First-principles data

| Formula | Symmetry | Method | Result |
|---|---|---|---|
| Ni4Au2Sn7 | C2/m | r²SCAN | n(Sn 5p) per atom summed over filled states 2.7; centroid of the occupied Sn 5p PDOS (E_F = 0) -3.76 eV |
| Pu2Cl3F2 | C2/m | r²SCAN+U | n(F 2p) per atom summed over filled states 5.5; barycentre of the filled part of the F 2p band referenced to the valence band edge E_v -7.39 eV |
| Pd2CuIn | P4/mmm | r²SCAN | n(In 5p) per atom summed over filled states 2.1; centroid of the occupied In 5p PDOS (E_F = 0) -4.03 eV |
| RaAl2O(BO3)2 | R32 | r²SCAN | n(Al 3p) per atom summed over filled states 0.7; barycentre of the filled part of the Al 3p band referenced to the valence band edge E_v -3.64 eV; n(B 2p) per atom summed over filled states 1.1; barycentre of the filled part of the B 2p band referenced to the valence band edge E_v -4.65 eV; n(O 2p) per atom summed over filled states 5.1; barycentre of the filled part of the O 2p band referenced to the valence band edge E_v -2.71 eV |
| BaRhPt | Imma | r²SCAN | n(Ba 5p) per atom summed over filled states 5.9; centroid of the occupied Ba 5p PDOS (E_F = 0) -13.07 eV; n(Rh 4d) per atom summed over filled states 8.6; centroid of the occupied Rh 4d PDOS (E_F = 0) -1.60 eV; n(Pt 5d) per atom summed over filled states 9.1; centroid of the occupied Pt 5d PDOS (E_F = 0) -2.91 eV |
| MnCoIr6 | P4/mmm | r²SCAN | n(Mn 3d) per atom summed over filled states 5.6; centroid of the occupied Mn 3d PDOS (E_F = 0) -3.02 eV; n(Co 3d) per atom summed over filled states 7.6; centroid of the occupied Co 3d PDOS (E_F = 0) -2.79 eV; n(Ir 5d) per atom summed over filled states 7.9; centroid of the occupied Ir 5d PDOS (E_F = 0) -3.62 eV |
| alpha-cristobalite-type beryllium fluoride | - | r²SCAN | n(F 2p) per atom summed over filled states 5.6; barycentre of the filled part of the F 2p band referenced to the valence band edge E_v -1.73 eV |
| TiNiSn (titanium nickel tin) | Pnma | r²SCAN | n(Ti 3d) per atom summed over filled states 2.9; centroid of the occupied Ti 3d PDOS (E_F = 0) -1.78 eV; n(Ni 3d) per atom summed over filled states 8.9; centroid of the occupied Ni 3d PDOS (E_F = 0) -2.12 eV; n(Sn 5s) per atom summed over filled states 1.4; centroid of the occupied Sn 5s PDOS (E_F = 0) -8.26 eV |